When Sc2PdPtSb2 (space group Pm) is calculated with r2SCAN shifted to the HSE06 gap, the static refractive index n(0) is 3.94, the high-frequency dielectric constant is 15.5, the n(589 nm) is 4.63, the Δn (long-wavelength limit) is 0.007, the birefringence Δn at 589 nm is 0.017 and the photon energy at which the direct absorption coefficient reaches 1 μm⁻¹ is 1.39 eV.

When KAtO₃ (space group R3m, rhombohedral) is calculated with r2SCAN shifted to the HSE06 gap, the static refractive index n(0) is 2.31, the high-frequency dielectric constant is 5.34, the n(589 nm) is 2.66, the Δn (long-wavelength limit) is 0.163, the birefringence Δn at 589 nm is 0.389 and the photon energy at which the direct absorption coefficient reaches 1 μm⁻¹ is 2.11 eV.